Computed values

We ran r2SCAN+rVV10 on orthorhombic CsCe2CuTe4 in Cmcm, no. 63 and found that its abs(CQ) for Cu is 10.6 MHz and its highest Cu NQR frequency is 5.74 MHz.
We ran r²SCAN on tetragonal RbKTe in P4/nmm, no. 129 (remark: without LO-TO splitting) and found that its highest optical phonon frequency at Γ is 141 cm-1.
We ran GGA-PBEsol on orthorhombic ordered Nb0.5Ta0.5 in Cmmm, no. 65 and found that its density of electronic states g(E) within roughly 0.2 eV on either side of the Fermi level is 1.404 states/eV per atom, its mean Fermi speed is 5.393 10⁵ m/s, its direction-averaged ωp is 8.831 eV and its direction-averaged resistivity scaling figure of merit (ρ0λ) is 4.155 10⁻¹⁶ Ω m².
When monoclinic ordered KIn0.5Ga0.5Br2 in P2/m, no. 10 is calculated with r2SCAN+rVV10, the E(VB) − E(VB−1) is 0.51 eV.